Calculated properties

| Compound | Space group | System | Method | Remark | Result |
|---|---|---|---|---|---|
| ScGe2InSe5 | P3m1 | in the ScGe2BiSe5 lattice | r2SCAN meta-GGA | - | electronic DOS in a window of about ±0.2 eV centered on the Fermi energy 0.305 states/eV per atom |
| LaY5Sb6 | C2/m | (010) surface, ending in Y2Sb2 over LaYSb2 | r²SCAN+rVV10 | - | outward displacement of the outermost Y atoms relative to the slab centre -0.23 angstrom; outward displacement of the outermost Sb atoms relative to the slab centre 0.13 angstrom |
| Hf3GeO8 | I-42m | Hf 4f, reference: hafnium, in space group 194 | r2SCAN meta-GGA | - | binding energy with respect to the top of the valence band 14.39 eV; core-level shift 0.19 eV; core-level binding energy shift due to initial-state effects -1.74 eV; BE shift due to core-hole screening 1.92 eV |
| VMoTa2S8 | Pmm2 | - | r²SCAN+D3(BJ) | - | electronic DOS in a window of about ±0.4 eV centered on the Fermi energy 0.316 states/eV per atom; spin polarization P close to the Fermi level -9.79 %; largest on-site spin moment 1.306 μB |
| defect chalcopyrite ZnGa2S4 | I-4 | - | r²SCAN+D3 | - | mean atomic volume 20.5 Å^3/atom |
| Sm-type holmium | - | - | r2SCAN meta-GGA | - | total mag. moment w/o 4f contribution 0.00 μB per formula unit |
| AuRbCsSb | P2_1/m | in the CsRbAgSb lattice | r2SCAN meta-GGA | doubtful | static dielectric constant 11.7 |
| Al4InP4As | R3m | uniaxially strained by +1% along [1-100] | r2SCAN meta-GGA | - | softest optical mode frequency at q = 0 (negative if unstable) 51.65 cm^-1; one-third of the trace of the high-frequency dielectric tensor 7.883; directionally averaged long-wavelength refractive index 2.808 |